DFT results

compound & symmetry & system & method & remark & result \\
\hline
Sr6InGa2 & Immm & - & r2SCAN & - & shortest Ga–Ga distance 2.50 Å; nearest-neighbour Sr–Ga distance 3.28 Å; nearest-neighbour Sr–In distance 3.55 Å \\
Hf2N2Se & Immm & - & PET-OMat-S (machine-learned potential) & - & lowest optical-branch frequency at the BZ center (negative for an imaginary mode) 37.75 cm^-1 \\
Gd(SO4)Cl & P2_1/c & at 300 K & r2SCAN & - & median free path of the heat carriers 6.0 nm; median group velocity v_g of the heat carriers 2.1 km s⁻¹; κ-weighted median phonon relaxation time 2.3 ps \\
ScCoCuAl & F-43m & - & r2SCAN & - & Bader partial charge averaged over Sc sites 1.48 e; Bader partial charge averaged over Co sites -1.23 e; Bader partial charge averaged over Cu sites -1.22 e; Bader partial charge averaged over Al sites 0.98 e \\
MoTeSe on MoSe2 & - & - & r2SCAN+rVV10 with HSE06 band edges & this method failed a lab check: barrier for holes & barrier height for holes going from MoSe2 to MoTeSe 0.131 eV \\
perovskite praseodymium gallate & - & - & r2SCAN & - & highest phonon frequency ω_max 701 cm^-1; first moment of the normalized phonon density of states 325 cm^-1; T_D derived from the average phonon frequency 624 K; largest phonon band gap 19 cm^-1; zero-point vibrational energy (ZPVE) 60.5 meV per atom; mass-specific isochoric heat capacity at 298 K 0.385 J/g·K \\
(001) PtPd8Sn2 surface & Immm & 11.8 Å film & PBEsol & - & work function 4.9 eV \\
Ta3Mn8Zn & P3m1 & - & r2SCAN & - & bulk modulus 102 GPa \\
Au6Zn2In & C2/m & - & r2SCAN & - & indium 5p occupation number per atom 2.6; indium 5p band centre (filled states only, Fermi level at zero) -4.01 eV \\
Ca2LaScS4 & P2/m & - & r2SCAN & - & optical absorption per unit volume of a small spherical particle in water between 400 and 700 nm 13 μm²/μm³; optical absorption per unit volume of a small spherical particle in water between 700 and 1350 nm 31 μm²/μm³ \\
MgCr3Am4O12 & P-1 & - & r2SCAN+U & - & magnetization 1.33 T; spin polarization P at the Fermi energy 100 % \\
Li2TaNbO6 & R3 & Li on Ta's site & r2SCAN with HSE06 band edges & further charges may be stable & unpaired electron count at charge +1 1; unpaired electron count at charge 0 0.00; unpaired electron count at charge -4 0.00 \\
Mn2Fe5Co & P4mm & - & MGGAC & - & DOS within ~0.2 eV of E_F 0.717 states/eV per atom; spin polarization near E_F 5.91 %; highest spin magnetic moment among all atomic sites 2.951 μB \\
MoSe3 & Cmcm & - & rVV10 & - & DOS within ~0.2 eV of E_F 0.577 states/eV per atom \\
zinc polonide & F-43m & - & r2SCAN+rVV10 & - & average self-force constant of Zn 78 N/m; average self-force constant of Po 111 N/m \\
Hg-1212 & P4/mmm & at 300 K & r2SCAN & - & phonon frequency below which 50% of the heat is carried for a grain size of 100 nm 113 cm^-1; phonon frequency below which 90% of the heat is carried for a grain size of 100 nm 337 cm^-1 \\